First-principles data

formula, symmetry, case, functional, remark, result
Cu2ZrP2, "Cmcm, #63", -, r2SCAN meta-GGA, -, compression modulus 149 GPa
MgB2 on GaN(000-1), -, -, r²SCAN with HSE06 band edges, this method failed its lab check, electron barrier height 2.02 eV; hole barrier height 1.14 eV
Rh3La2, "Fdd2, #43", -, r2SCAN meta-GGA, -, interband part of Im ε(ω) at a photon energy of 0.5 eV 57; interband part of Im ε(ω) at a photon energy of 0.75 eV 48; interband part of Im ε(ω) at a photon energy of 1 eV 37; interband part of Im ε(ω) at a photon energy of 1.25 eV 34; interband part of Im ε(ω) at a photon energy of 1.5 eV 33; interband part of Im ε(ω) at a photon energy of 2 eV 26
Ba2Zn2SiGa, "P-6m2, #187", -, PET-MAD-S 1.6 (machine-learned potential), -, lowest zone-centre optic mode frequency (negative when imaginary) 62.19 cm-1
Y2ScBi2Te, P63/mmc, -, r2SCAN meta-GGA, -, calculated density 7.19 g/cm3; decomposition energy ΔE_d (compound minus competing phases) 26 meV/atom; energy of cohesion 4.37 eV per atom; N(E_F) 0.38 per eV per atom
ordered Ge0.2Si0.8C, "P3m1, #156", at the lattice parameters of SnSi4C5, PET-MAD-S 1.6 (machine-learned potential), -, elastic stiffness coefficient c44 139.4 GPa; polycrystalline Poisson's ratio ν (Hill average) 0.124; longitudinal wave velocity of the polycrystalline aggregate 10.23 km s⁻¹; polycrystalline shear wave velocity 6.700 km s⁻¹; elastic-constant Debye temperature T_D 968.7 K
Co3Pd, -, "(0001) film, about 8 Å thick, with Ni for the outermost Pd", HSE06 hybrid DFT, -, electron work function 4.35 eV
NiAc2CeO6, "C2/m, #12", -, HSE06 hybrid DFT, -, largest magnitude of the magnetisation integrated over one Ni-centred atomic sphere 1.71 μ_B
MoTa2N3, "Pmc2_1, #26", -, r²SCAN+SOC, doubtful: it includes the strain energy of another functional's geometry, ΔE_f -0.94 eV per atom
silver dithionate (AgSO3), "P2_1/m, #11", -, DFT (PBEsol), -, lowest zone-centre optic mode frequency (negative when imaginary) -425.0 cm-1; one-third of the trace of the high-frequency dielectric tensor 5.962; directionally averaged long-wavelength refractive index 2.442
Sn2In2KBr7, "Imm2, #44", -, r²SCAN+rVV10, -, hole effective mass along [100] 0.17 mₑ; hole effective mass along the c axis 5.4 mₑ
GaRu2Sb, "Fm-3m, #225", -, r2SCAN meta-GGA, -, second-order elastic constant C11 373 GPa; second-order elastic constant C12 127 GPa; second-order elastic constant C44 51.8 GPa
VK2FrO4, "I-42m, #121", -, r²SCAN+U, -, E_hull 17 meV/atom; calculated density 4.22 g/cm3; heat of formation with spin-orbit effects included -2.269 eV per atom
IrKCs2Cl6, "Fm-3m, #225", -, r²SCAN+rVV10, -, Cl 3p electron count per atom (filled states) 5.6; VBM-referenced center of mass of the occupied Cl 3p partial DOS -2.86 eV
Pd3NiNa3O8, "C2/m, #12", -, HSE06 hybrid DFT, -, largest magnitude of the magnetisation integrated over one Ni-centred atomic sphere 1.70 μ_B; largest magnitude of the magnetisation integrated over one Pd-centred atomic sphere 0.58 μ_B; largest magnitude of the magnetisation integrated over one O-centred atomic sphere 0.14 μ_B
rubidium auride oxide (Rb3AuO), "Pnma, #62", -, r2SCAN meta-GGA, -, calculated density 4.68 g/cm3; decomposition energy ΔE_d (compound minus competing phases) 19 meV/atom; energy of cohesion 2.45 eV per atom
PrNiGe3, Cmmm, -, r2SCAN meta-GGA, -, temperature coefficient of resistance (TCR) at 300 K 0.35 % per K; ρ(77 K) 6.0 uOhm cm; electrical resistivity ρ at 300 K of a 8 nm wire oriented along the most favourable of the three axes 41 uOhm cm; current-weighted electron mean free path at 300 K 7.6 nm; Drude scattering time τ at 300 K 9.9 fs; electronic thermal conductivity κ_e at 300 K estimated using the Wiedemann-Franz law 23 W/m-K
BiV5O10, P1, -, r²SCAN+U, -, volume 11.4 Å³ per atom
α-silicon nitride, -, "Nb_Si, 6c site (0.08, 0.51, 0)", HSE06 hybrid DFT, -, (+/0) defect level above the top of the valence band 2.76 eV; (+/0) defect level below the bottom of the conduction band 3.37 eV; (0/−) defect level above the top of the valence band 3.90 eV; (0/−) defect level below the bottom of the conduction band 2.23 eV; (−/3−) defect level above the top of the valence band 5.51 eV; (−/3−) defect level below the bottom of the conduction band 0.63 eV
NbZr3Se8, "R-3m, #166", -, HSE06 hybrid DFT, -, largest magnitude of the magnetisation integrated over one Nb-centred atomic sphere 0.28 μ_B
GaZn4La2Si3, "P-4m2, #115", -, r2SCAN meta-GGA, -, interband ε_2 averaged over 800–2500 nm 35
Sn4MgSe5, "R-3m, #166", "under biaxial strain of +1% in the (0001) plane, other dimensions fixed", r2SCAN meta-GGA, -, electronic DOS in a window of about ±0.2 eV centered on the Fermi energy 0.016 states/eV per atom; ΔE vs. the undeformed cell 1.950 meV/atom; average in-plane stress (tensile positive) 1.184 GPa
AgHg2AlTe4, I-42m, at 3 GPa, HSE06 hybrid DFT, -, lowest zone-centre optic mode frequency (negative when imaginary) 19.75 cm-1
AlZn2AgS4, "I-42m, #121", -, r2SCAN meta-GGA, -, frequency of the most intense Raman mode 277 cm-1; percentage contribution of the strongest mode to the total integrated Raman intensity 31; Raman scattering efficiency S of the strongest mode 150 ×10⁻⁹ per cm per sr; Raman scattering efficiency integrated over the whole spectrum 490 ×10⁻⁹ per cm per sr; orientationally averaged clamped-ion permittivity 5.40
ordered Si0.5Ge1.5N2O, "P1, #1", +1.5% isotropic strain within the (001) plane, DFT (PBEsol), -, volume 13.6 Å³ per atom
Ca2EuLa3Zn3In3, Imm2, -, HSE06 hybrid DFT, -, electronic DOS in a window of about ±0.4 eV centered on the Fermi energy 0.463 states/eV per atom; spin polarisation in the vicinity of the Fermi level 7.30 %; largest on-site spin moment 7.027 μ_B; ΔE_mix vs. F-43m CaLaZnIn and F-43m EuLaZnIn 1.801 meV/atom
RbNaLi6Si2O8, C2/m, -, r2SCAN meta-GGA, -, volume 10.6 Å³ per atom
VNbCaO6, "Cm, #8", under +4.5% shear between [010] and [100], DFT (PBEsol), -, median energy of optical transitions 6.106 eV; ΔE vs. the undeformed cell 4.020 meV/atom; tangential stress 2.241 GPa
In2Zn3Ba2, "C2/m, #12", "neutral Vac_Zn (6-fold site), 28-site supercell, all Δμ = 0 relative to the elemental phases", SevenNet-0 (machine-learned potential), -, energy of formation 0.52 eV
Li2BaO2, "I4_1/amd, #141", -, MACE-MPA-0 (machine-learned potential), -, compression modulus 56 GPa
F-43m BP(110) on Cmce BaSiN2(010), -, -, r²SCAN+rVV10 with HSE06 band edges, -, ΔE_v (film relative to the substrate) -0.660 eV; ΔE_c (film relative to the substrate) -2.85 eV
AgPuP2O8, "P-1, #2", -, r2SCAN meta-GGA, -, hole mass m_h at 19 degrees from [111] 6.5 mₑ; hole effective mass m_h* at 18° from the b* axis 7.8 mₑ; hole mass m_h at 13 degrees from [10−1] 43 mₑ